| compound | symmetry | system | method | remark | result |
|---|---|---|---|---|---|
| Mg<sub>2</sub>Sc<sub>2</sub>Pt<sub>3</sub> | R-3m | +3% biaxial strain in the (0001) plane | SCAN+rVV10 | - | density of states within about 0.2 eV of the Fermi energy 0.539 states/eV per atom; total energy per atom referenced to zero strain 20.82 meV per atom; ⟨σ<sub>∥</sub>⟩ (tension positive) 6.286 GPa |
| TaTi<sub>3</sub>C<sub>4</sub> | Pm-3m | - | HSE03 | - | density of states within about 0.2 eV of the Fermi energy 0.165 states/eV per atom |
| MoReSe<sub>4</sub> | - | nanosheet, +1% uniaxial strain along a shortest lattice vector | WC | - | density of states within about 0.2 eV of the Fermi energy 0.462 states/eV per atom; total energy per atom referenced to zero strain 0.975 meV per atom; in-plane uniaxial stress (+ tensile, − compressive) 0.891 N/m |
| Cu<sub>2</sub>GeTe<sub>3</sub> (copper germanium telluride) | Imm2 | +1% biaxial strain in the (010) plane | r2SCAN-L | - | density of states within about 0.2 eV of the Fermi energy 0.188 states/eV per atom |
| Ga<sub>3</sub>AlAsBi<sub>3</sub> | Pmm2 | - | r²SCAN | - | density of states within about 0.2 eV of the Fermi energy 0.025 states/eV per atom |
| CaNiSi2 | P63/mmc | +2% uniaxial strain along [0001], other dimensions held | PBEsol | - | density of states within about 0.2 eV of the Fermi energy 0.320 states/eV per atom; total energy per atom referenced to zero strain 2.211 meV per atom; uniaxial tensile stress (negative in compression) 2.059 GPa |
| Cu<sub>3</sub>SbS<sub>4</sub> | P-43m | - | optB88-vdW | - | density of states within about 0.2 eV of the Fermi energy 0.373 states/eV per atom; Voigt–Reuss–Hill shear modulus 20.19 GPa; Young's modulus E in the Hill approximation 55.05 GPa; second-order elastic constant C<sub>11</sub> 86.18 GPa; second-order elastic constant C<sub>12</sub> 57.81 GPa; second-order elastic constant C<sub>44</sub> 25.57 GPa |
| SnAgIn | P4/nmm | - | r2SCAN+SOC | - | density of states within about 0.2 eV of the Fermi energy 0.326 states/eV per atom |
| La<sub>2</sub>Pt<sub>3</sub>NiIn<sub>2</sub> (11-20) surface | P3m1 | 9.1 Å film | PBEsol | - | density of states within about 0.2 eV of the Fermi energy 0.504 states/eV per atom |
| Si4Ge3Sn | Cm | -2% biaxial strain in the (001) plane | r²SCAN | - | density of states within about 0.2 eV of the Fermi energy 0.018 states/eV per atom; total energy per atom referenced to zero strain 8.356 meV per atom; ⟨σ<sub>∥</sub>⟩ (tension positive) -2.926 GPa |
| Y<sub>6</sub>In<sub>3</sub>O<sub>2</sub> (101) surface | I4/mmm | 4.6 Å film | r2SCAN+rVV10 | - | density of states within about 0.2 eV of the Fermi energy 0.526 states/eV per atom |
| FeRh2Al3 | P4/mmm | - | HSE12s | - | density of states within about 0.2 eV of the Fermi energy 0.145 states/eV per atom |
| InGeTe<sub>3</sub> | P2<sub>1</sub>/m | - | WC | - | density of states within about 0.2 eV of the Fermi energy 0.436 states/eV per atom |
| V<sub>3</sub>Mn<sub>4</sub>Ge | R-3m | - | r²SCAN | doubtful | density of states within about 0.2 eV of the Fermi energy 0.321 states/eV per atom; spin polarisation in the vicinity of the Fermi level 27.93 %; largest local spin magnetic moment μ<sub>spin</sub> 3.130 Bohr magnetons |
| Ag<sub>5</sub>Al<sub>4</sub> | I4/mmm | - | HSE06 | - | density of states within about 0.2 eV of the Fermi energy 0.280 states/eV per atom |
| Ti<sub>2</sub>V<sub>2</sub>C<sub>3</sub>N (11-20) surface | R-3m | 4.4 Å film | r²SCAN | - | density of states within about 0.2 eV of the Fermi energy 0.496 states/eV per atom |
| P (elemental phosphorus) | P2/m | +1% uniaxial strain along [010], other dimensions held | LDA (VWN) | - | density of states within about 0.2 eV of the Fermi energy 0.036 states/eV per atom |
| Hg<sub>4</sub>S<sub>3</sub>Se | I4/mmm | - | MS-PBEl | - | density of states within about 0.2 eV of the Fermi energy 0.470 states/eV per atom |
| CuV<sub>2</sub>Se<sub>4</sub> | C2/m | - | PBEsol | - | density of states within about 0.2 eV of the Fermi energy 0.705 states/eV per atom |
| LuPt<sub>2</sub>Al | Fm-3m | - | PBEsol | - | density of states within about 0.2 eV of the Fermi energy 0.425 states/eV per atom; mean magnitude of the group velocity on the Fermi surface 8.171 10⁵ m/s |
| Fe<sub>2</sub>Si (diiron silicide) | P-3m1 | -1.6% uniaxial strain along [0001] | r²SCAN | doubtful | density of states within about 0.2 eV of the Fermi energy 0.355 states/eV per atom; spin polarisation in the vicinity of the Fermi level 76.03 %; largest local spin magnetic moment μ<sub>spin</sub> 2.755 Bohr magnetons |
| NbVN<sub>2</sub> | Imm2 | +1.2% uniaxial strain along [001] | HSE06 | - | density of states within about 0.2 eV of the Fermi energy 0.041 states/eV per atom |
| alpha-molybdenum diboride | P6/mmm | -3% biaxial strain in the (11-20) plane | r2SCAN+D3(BJ) | - | density of states within about 0.2 eV of the Fermi energy 0.435 states/eV per atom; mean magnitude of the group velocity on the Fermi surface 7.197 10⁵ m/s; total energy per atom referenced to zero strain 33.83 meV per atom; ⟨σ<sub>∥</sub>⟩ (tension positive) -21.54 GPa |
| V<sub>5</sub>Cr<sub>3</sub> | P4/mmm | +2% uniaxial strain along [110] | mBEEF | - | density of states within about 0.2 eV of the Fermi energy 1.075 states/eV per atom; total energy per atom referenced to zero strain 0.697 meV per atom; uniaxial tensile stress (negative in compression) 0.836 GPa |